Simulation summary

| Crystal | Functional | Remark | Result |
|---|---|---|---|
| trigonal Ni2In3 (0001)/A15 Nb3Au (111) interface | r2SCAN+rVV10 | - | work of separation (WoS) 3.33 J/m²; shortest interfacial contact distance 2.84 Å; CPD 0.27 eV |
| cubic calcium (100)/tetragonal strontium hydride bromide (001) interface | r2SCAN+rVV10 | this method failed a lab check: work of separation | work of separation (WoS) 0.25 J/m² |
| niobium (110)/TiAl-terminated Ti3AlN (001) interface | r2SCAN+rVV10 | - | interfacial cleavage energy 3.41 J/m²; effective work of adhesion min(W_sep, 2γ_metal) 3.41 J/m²; contact angle (CA) 68 deg; vertical distance across the interface 2.35 Å |
| tetragonal VNi3 (112)/hexagonal AuSn (0001) interface | r2SCAN+rVV10 | - | work of separation (WoS) 2.59 J/m²; shortest interfacial contact distance 2.47 Å; CPD 0.778 eV |
| Fm-3m Ag(110) on P21/c Ba3As14(010) | r2SCAN+rVV10 | this method failed a lab check: work of separation | work of separation (WoS) 0.926 J/m² |
| cubic barium zirconate (100)/chalcopyrite silver indium telluride (001) interface | r2SCAN+rVV10 | - | work of separation (WoS) 0.383 J/m²; shortest interfacial contact distance 2.17 Å; interface dipole potential -2.54 eV |
| Fm-3m Na2S(110) on F-43m GaN(110) | r2SCAN+rVV10 | - | work of separation (WoS) 1.40 J/m²; shortest interfacial contact distance 2.30 Å; interface dipole potential -1.84 eV |
| orthorhombic dicobalt silicide (100)/bcc tungsten (110) interface, lattice match 3 | r2SCAN+rVV10 | - | work of separation (WoS) 5.52 J/m²; shortest interfacial contact distance 2.24 Å; CPD -0.960 eV |
| trigonal Ge2As2Te5 (0001)/tetragonal barium trisulfide (101) interface, lattice match 2 | r2SCAN+rVV10 | - | work of separation (WoS) 0.355 J/m²; shortest interfacial contact distance 3.27 Å; interface dipole potential 0.283 eV |
| cubic vanadium dihydride (111)/hexagonal Sc5Ge3 (0001) interface | r2SCAN+rVV10 | - | work of separation (WoS) 2.03 J/m²; shortest interfacial contact distance 2.11 Å; CPD 0.301 eV |
| Cmcm ScSi(111) on P-3m1 ZrS2(0001) | r2SCAN+rVV10 | this method failed a lab check: work of separation | work of separation (WoS) 0.82 J/m² |
| cubic TmAu (100)/monoclinic Ag2ZnSiO4 (010) interface | r2SCAN+rVV10 | this method failed a lab check: work of separation | work of separation (WoS) 3.63 J/m² |
| orthorhombic Ru5Si3 (010)/tetragonal tin(IV) fluoride (001) interface, lattice match 2 | r2SCAN+rVV10 | this method failed a lab check: work of separation | work of separation (WoS) 0.614 J/m² |
| rhombohedral RbSmSe2 (11-20)/tetragonal platinum(II) sulfide (112) interface | r2SCAN+rVV10 | - | work of separation (WoS) 0.97 J/m²; shortest interfacial contact distance 2.50 Å; interface dipole potential -1.55 eV |
| vanadium (110)/aluminum fluoride (01−12) interface | r2SCAN+rVV10 | this method failed a lab check: a work of adhesion's change between two substrates | interfacial cleavage energy 1.10 J/m²; effective work of adhesion min(W_sep, 2γ_metal) 1.10 J/m²; contact angle (CA) 128 deg |
| hexagonal silver cobalt oxide (0001)/Ruddlesden-Popper Ba2ZrS4 (001) interface | r2SCAN+rVV10 | - | work of separation (WoS) 1.49 J/m²; shortest interfacial contact distance 2.37 Å; interface dipole potential 1.37 eV |
| trigonal selenium (10-10)/rhombohedral RbHoS2 (10-11) interface | r2SCAN+rVV10 | - | work of separation (WoS) 0.26 J/m²; shortest interfacial contact distance 2.86 Å; interface dipole potential 0.91 eV |
| R-3m Bi2Te3(0001) on Pnma MoO3(100) | r2SCAN+rVV10 | - | work of separation (WoS) 0.24 J/m²; shortest interfacial contact distance 3.28 Å; interface dipole potential -1.27 eV |
| Fd-3m LaRh2(100) on I4/mmm TiAl3(001) | r2SCAN+rVV10 | - | work of separation (WoS) 4.16 J/m²; shortest interfacial contact distance 2.44 Å; CPD -0.29 eV |
| orthorhombic Bi2TeO6 (010)/defect chalcopyrite zinc aluminum selenide (001) interface, lattice match 3 | r2SCAN+rVV10 | - | work of separation (WoS) 1.14 J/m²; shortest interfacial contact distance 1.78 Å; interface dipole potential -1.13 eV |
| tetragonal tin dioxide (100)/rhombohedral calcium cyanamide (01-12) interface | r2SCAN+rVV10 | - | work of separation (WoS) 0.83 J/m²; shortest interfacial contact distance 2.16 Å; interface dipole potential 1.63 eV |
| cubic ruthenium aluminide (111)/hexagonal tantalum disilicide (0001) interface | r2SCAN+rVV10 | - | work of separation (WoS) 5.20 J/m²; shortest interfacial contact distance 2.30 Å; CPD 0.0465 eV |
| I-42d AgInTe2(110) on F-43m ZnS(110) | r2SCAN+rVV10 | - | work of separation (WoS) 0.28 J/m²; shortest interfacial contact distance 2.62 Å; interface dipole potential -0.25 eV |
| tetragonal FeNi (100)/zinc-blende zinc telluride (110) interface | r2SCAN+rVV10 | this method failed a lab check: work of separation | work of separation (WoS) 2.20 J/m² |